formula & space group & system & method & activation energy for migration in all three dimensions [eV] \\
\hline
Gd$_{2}$WO$_{6}$ & P2$_{1}$2$_{1}$2$_{1}$, orthorhombic & vacancy-mediated Gd self-diffusion, ion charge: 3, path: the easiest that leads in all three directions & r²SCAN on a learned potential's paths & 2.66 \\